r2SCAN predicts that Sc4BSeS2 (I-4m2, no. 119) has an energy above the ground-state hull of 83 meV per atom, an energy of cohesion of 5.50 eV per atom, a density of states at the Fermi level of 0.25 per eV per atom, a bare electronic specific heat coefficient γ of 4.64 mJ/(mol K²) and a theoretical density of 3.88 g/cm³.

r2SCAN predicts that BaPtGe2 (Cmcm) has an energy above the ground-state hull of 54 meV per atom, an energy of cohesion of 4.62 eV per atom, a density of states at the Fermi level of 0.34 per eV per atom, a bare electronic specific heat coefficient γ of 3.16 mJ/(mol K²), a theoretical density of 8.45 g/cm³ and a formation energy per atom including spin-orbit coupling of -0.742 eV per atom.

r²SCAN+rVV10 gives AuGaCl5 (C2/c, no. 15) an energy above the ground-state hull of 35 meV per atom, an energy of cohesion of 2.84 eV per atom, a density of states at the Fermi level of 0.06 per eV per atom, a bare electronic specific heat coefficient γ of 0.98 mJ/(mol K²), a theoretical density of 3.99 g/cm³ and a formation energy per atom including spin-orbit coupling of -0.926 eV per atom.

r2SCAN predicts that Zr5Ge2Te (I4/mcm, no. 140) has an energy above the ground-state hull of 0.0 meV per atom, an energy of cohesion of 5.68 eV per atom, a density of states at the Fermi level of 0.57 per eV per atom, a bare electronic specific heat coefficient γ of 10.80 mJ/(mol K²), a theoretical density of 7.38 g/cm³ and a formation energy per atom including spin-orbit coupling of -0.871 eV per atom.